Simulation summary

| Compound | Symmetry | Method | Result |
|---|---|---|---|
| Ni2PI | Pmn21 | SevenNet-l3i5 (machine-learned potential) | unit cell volume (Z = 2) 145.4 Å³ |
| HfRu5N6 | P-6m2 | DFT (r2SCAN) | unit cell volume 161.9 Å³; number of formula units Z 1 |
| CaBiS3 | C2/m | hybrid DFT (HSE06) | unit cell volume 548.2 Å³; number of formula units Z 4 |
| HfWCN | P3m1 | DFT-PBEsol | unit cell volume (Z = 1) 44.03 Å³ |
| SnCa3Hf4O12 | Im-3 | DFT-PBEsol | unit cell volume 518.3 Å³; number of formula units Z 2 |
| fluorite CdF2 | Fm-3m | DFT-PBEsol | unit cell volume (12 atoms) 157.1 Å³ |
| Ga3P2As | C2/m | DFT-PBEsol | unit cell volume (Z = 4) 505.9 Å³ |
| HfTi2Fe3Rh3Ga3 | Imm2 | DFT-PBEsol | unit cell volume 318.1 Å³; number of formula units Z 2; volume per atom 13.25 Å³ |
| PdF2-type NiF2 | Pa-3 | DFT-PBEsol | unit cell volume 119.1 Å³; number of formula units Z 4 |
| CaCd4O5 | I4/m | DFT (r2SCAN) | unit cell volume (20 atoms) 263.0 Å³; volume per atom 13.15 Å³ |
| L12 YAl3 | Pm-3m | DFT (r2SCAN) | unit cell volume 76.38 Å³; number of formula units Z 1 |
| Ta2CrB2 | P4/mbm | DFT (r2SCAN) | unit cell volume 112.8 Å³; number of atoms in the cell 10 |
| CaIn2P2 | P63/mmc | DFT-PBEsol | unit cell volume (Z = 2) 242.1 Å³ |
| CdInPSe | R3m | r²SCAN+rVV10 | unit cell volume (hexagonal axes, 12 atoms) 321.8 Å³ |
| YSc3Sb3Te | Imma | PET-OMat-S (machine-learned potential) | unit cell volume 856.6 Å³; number of formula units Z 4; volume per atom 26.77 Å³ |
| MnTeO3F | P21/c | PBE+U | unit cell volume (Z = 4) 335.0 Å³; volume per atom 13.96 Å³ |
| Li2AgB | P-3m1 | DFT (r2SCAN) | unit cell volume (8 atoms) 111.4 Å³; volume per atom 13.92 Å³ |
| antifluorite Li2Se | Fm-3m | r²SCAN+rVV10 | unit cell volume 211.9 Å³; number of atoms in the cell 12 |
| Nb2V3Mo | R-3m | HISS | unit cell volume (hexagonal axes, Z = 3) 274.3 Å³ |
| NaPdO6Br | P312 | DFT (r2SCAN) | unit cell volume (9 atoms) 110.3 Å³; volume per atom 12.26 Å³ |
| Ga2AlAs3 | Imm2 | DFT-PBE | unit cell volume (Z = 2) 286.8 Å³; volume per atom 23.90 Å³ |
| ordered Li2HfSe2.5S0.5 | Pm | PET-OMat-S (machine-learned potential) | unit cell volume (12 atoms) 246.2 Å³ |
| Zr3RhGa5 | P-62m | DFT (r2SCAN) | unit cell volume 154.7 Å³; number of formula units Z 1 |
| LaAg2 | Imma | DFT-PBE | unit cell volume 298.7 Å³; number of atoms in the cell 12 |